Computed values

According to PET-OMat-S+D3(BJ) (machine-learned potential), AlB3N4 in Imm2 has a unit cell volume of 155.2 Å³, a number of formula units Z of 2 and a volume per atom of 9.699 Å³. According to DFT-PBE, Pb2SeTe in No. 166 has a unit cell volume (hexagonal axes) of 390.8 Å³ and a number of formula units Z of 3. At the SG4 level, CeIr2B2C in I4/mmm shows a unit cell volume (12 atoms) of 149.5 Å³. At the DFT-r2SCAN level, La5Ni2As in Pna21 shows a cell volume (32 atoms) of 872.6 Å³. According to vdW-DF3-opt2, Y3Sc(OH)12 in No. 6 has a volume of the conventional unit cell (Z = 1) of 231.3 Å³ and a volume per atom of 8.260 Å³. According to optB88-vdW, TaGaSCl4 in No. 5 has a unit cell volume (Z = 2) of 349.0 Å³. At the r²SCAN+SOC level, BaPd2Ga in P63/mmc shows a unit cell volume of 189.4 Å³, a number of formula units Z of 2 and a volume per atom of 23.68 Å³. According to DFT (LDA), C6H12N2S4Sn in No. 15 (remark: doubtful: it relaxed to a cell whose proportions differ from the given one's by over 8%) has a volume of the unit cell (Z = 4) of 1082 Å³ and a volume per atom of 10.82 Å³. At the DFT-r2SCAN level, TaW2Mo5 in No. 139 shows a cell volume V (16 atoms) of 255.2 Å³. At the DFT-PBE level, La2SeS2 in No. 62 shows a volume of the unit cell of 523.6 Å³ and a number of formula units Z of 4. According to DFT-PBEsol, Ti2CoPd3Ge3 in No. 38 has a conventional cell volume (18 atoms) of 265.9 Å³ and a volume per atom of 14.77 Å³. According to DFT-PBEsol, Al4P3N in No. 221 has a cell volume V (8 atoms) of 114.1 Å³. According to DFT-HSE06, Ti2VZn in Cmmm has a cell volume V (8 atoms) of 123.3 Å³. According to DFT-PBEsol, LiMgH3 in No. 161 has a volume of the conventional unit cell (hexagonal axes, 30 atoms) of 277.0 Å³. At the GFN1-xTB (tight binding) level, Al8P3As4Sb in No. 6 shows a conventional cell volume of 349.9 Å³ and a number of formula units Z of 1. At the DFT-r2SCAN level, Na2AgF3 in No. 71 shows a unit cell volume of 158.0 Å³, a number of atoms in the cell of 12 and a volume per atom of 13.17 Å³.